DFT results

Within r2SCAN+rVV10, AgTlPo [No. 62] is found to have a magnetic moment of 0.00 μB/formula unit.